Calculated properties

| crystal | symmetry | method | result |
|---|---|---|---|
| Cd2SeTe | P-4m2 | GGA-PBE | conventional cell volume 131.6 Å³; number of atoms in the cell 4 |
| orthorhombic CaLaPd | Pnma, no. 62 | r2SCAN meta-GGA | conventional cell volume (Z = 4) 344.4 Å³; volume per atom 28.70 Å³ |
| monoclinic Zr2Sn3Se10 | C2/m, no. 12 | r2SCAN+D3(BJ) | conventional cell volume (Z = 2) 786.8 Å³; volume per atom 26.23 Å³ |
| hexagonal Be | P63/mmc, no. 194 | GGA-PBEsol | conventional cell volume 15.72 Å³; number of atoms in the cell 2 |
| IrPtGeSi | Pmn21 | optB86b-vdW | conventional cell volume (Z = 2) 123.9 Å³ |
| In2AlNAs2 | Imm2 | GGA-PBEsol | conventional cell volume 252.6 Å³; number of atoms in the cell 12 |
| rhombohedral Pb2TeCl2 | R-3m, no. 166 | vdW-DF3-opt2 | conventional cell volume (hexagonal axes) 477.9 Å³; number of formula units Z 3; volume per atom 31.86 Å³ |
| monoclinic Ni5CoCu4Bi2 | Cm, no. 8 | GGA-PBEsol | conventional cell volume (24 atoms) 314.6 Å³; volume per atom 13.11 Å³ |